First-principles data

| formula | symmetry | system | theory | result |
|---|---|---|---|---|
| Ca$_2$Pd$_6$As$_3$ | P$\bar{6}$2m | - | r2SCAN | states at the Fermi level per eV per atom of its element (Ca 3d) 0.15; states at the Fermi level per eV per atom of its element (Pd 4d) 0.19; states at the Fermi level per eV per atom of its element (As 4s) 0.030; states at the Fermi level per eV per atom of its element (As 4p) 0.24 |
| Sc$_3$GaAl$_2$N$_6$ | P3m1 | in the In$_3$GaAl$_2$N$_6$ lattice | r2SCAN | lowest optical phonon at the zone centre (negative if imaginary) 70.46 cm⁻¹ |